Calculated properties

r2SCAN gives orthorhombic Ti₂NbB₄ (Immm) a MCIA on ZnO(0001) (mismatch ≤ 2%) of 27 Å² and a misfit strain for the best simple lattice match to ZnO(0001) of 1.5 %.